compound, space group, system, measured, method, remark, result
TiAl2, Cmmm, -, -, rev-vdW-DF2, -, lowest optical phonon at the zone centre (negative if imaginary) 211.3 cm⁻¹
amorphous Si64Al31Y5 oxynitride with 17% N, -, -, -, a learned potential, -, density 2.715 g/cm³; number density 76.728 atoms/nm³; mean coordination of the cations 4.187
"interface of Ca0.5Pb0.5Zr0.75Sn0.25O3 with BaxSr1−xTiO3 (x = 0.5), (001) orientation, at the in-plane lattice constant of Ca0.5Pb0.5Zr0.75Sn0.25O3", -, -, -, a dielectric-dependent hybrid + SOC, -, hole barrier from the first layer into the second 0.506 eV; calculated first layer's gap 4.429 eV; calculated second layer's gap 3.125 eV
K2LiNpS4, "P2/m, No. 10", -, -, HSE06, -, calculated band gap 1.69 eV
SrSnTeO6(11-20) slab, "P312, No. 149", 10.7 Å slab, -, HISS+SOC, -, calculated band gap 4.40 eV
Sc3InN (100) contact on BaMg2As2 (10-11), -, -, -, r2SCAN+rVV10 with HSE06 band edges, this method failed a lab check: a barrier's change between two metals on one substrate, electron barrier 0.16 eV; hole barrier 1.42 eV
SrIrZnSn2, "P4/nmm, No. 129", -, -, r2SCAN, -, "electrons per atom (filled shells, Ir 5d) 8.3; band centre from the Fermi level (filled shells, Ir 5d) -2.44 eV; electrons per atom (filled shells, Zn 3d) 10; band centre from the Fermi level (filled shells, Zn 3d) -7.52 eV; electrons per atom (filled shells, Sn 5s) 1.5; band centre from the Fermi level (filled shells, Sn 5s) -7.70 eV"
InAlAs2, "R3m, No. 160", "neutral V(In), In-rich limit", -, r2SCAN+rVV10, -, unrelaxed formation energy 4.30 eV; change of net moment 0.9 μB
Zr2Cu3Zn4, Fmmm, -, -, r2SCAN, -, states at the Fermi level per eV per atom of its element (Zr 4d) 1.59; states at the Fermi level per eV per atom of its element (Cu 3d) 0.19; states at the Fermi level per eV per atom of its element (Zn 3d) 0.018
ReBr2Cl2, C2/m, -, -, r2SCAN+rVV10 shifted to the HSE06 gap, -, calculated onset above band gap 0.28 eV; onset of direct absorption at 10 per μm 2.55 eV; direct absorption at 589 nm 0.00 per μm; efficiency of an ideal solar cell 0.5 μm thick by direct absorption 13.3 %
LaNiC2(011) slab, "Amm2, No. 38", "terminated by a half-occupied layer of La over C and, on the other side, terminated by a half-occupied layer of La over Ni", -, r2SCAN, -, mean surface energy 1.58 J/m²; mean tensile surface stress averaged over directions 0.3 N/m
F-43m ZnS(110) on I-42d CuGaS2(110), -, -, -, r2SCAN+rVV10 with HSE06 band edges, -, valence offset (film less substrate) -0.91 eV
Y5GeSi2, "I4/mcm, No. 140", -, -, r2SCAN, -, calculated band gap 0.00 eV
Ta10CoIr, C2/m, -, -, LDA, -, magnetic moment 0.04 μB per atom
Ag2SnGeSe4, Pmn21, -, -, r2SCAN+rVV10, -, field gradient Vzz (Ag) 3.83 ×10²¹ V/m²; field gradient's asymmetry (Ag) 0.98; field gradient Vzz (Sn) -9.77 ×10²¹ V/m²; field gradient's asymmetry (Sn) 0.12; field gradient Vzz (Ge) 2.66 ×10²¹ V/m²; field gradient's asymmetry (Ge) 0.81
BaPb2(CO3)2F2, R-3m, -, -, r2SCAN+rVV10, -, formation energy -2.18 eV per atom
CrTi2S6(20-1) slab, "C2/m, No. 12", terminated by 3 S over CrTi2, -, r2SCAN+rVV10, -, work function 6.58 eV
Sc4CoRh2In, "R-3m, No. 166", -, -, r2SCAN + SOC, -, "orbital moments (spins along c, Co) 0.044 μB; orbital moments (spins along a, Co) 0.044 μB"
InGa7O12, "P-1, No. 2", -, -, r2SCAN, -, density 6.04 g/cm³; energy above competing phases 7 meV/atom; cohesive energy 4.87 eV/atom
Ca2MgSn, Fm-3m, -, -, r2SCAN, -, permittivity at 633 nm (ε1) 3.1; permittivity at 633 nm (ε2) 17
PdB2O4, I-42d, electrons, -, HSE06 + SOC, -, Seebeck coefficient at 300 K (doping 1e+18 per cm³) -550 μV/K; Seebeck coefficient at 300 K (doping 1e+19 per cm³) -353 μV/K; Seebeck coefficient at 300 K (doping 1e+20 per cm³) -169 μV/K; Seebeck coefficient at 300 K (doping 1e+21 per cm³) -53 μV/K
SrAl2O4, "C2, No. 5", -1.5% biaxial strain parallel to (010), "unstrained SrAl2O4 (P21): refractive index 1.663 (at 589 nm, greatest principal value)", r2SCAN, -, lowest optical phonon at the zone centre (negative if imaginary) 64.70 cm⁻¹; mean electronic relative permittivity 2.766; long-wavelength refractive index (mean over directions) 1.663
PdSe6Br2, "P-1, No. 2", -, -, rev-vdW-DF2, -, shear modulus (Hill average) 10.60 GPa; Young's modulus (Hill average) 27.17 GPa; Poisson's ratio (Hill average) 0.281
SrGeS3(001) slab, "C2/m, No. 12", terminated by SrS3 over 2 Ge, -, r2SCAN+rVV10, -, tensile surface stress averaged over directions 0.4 N/m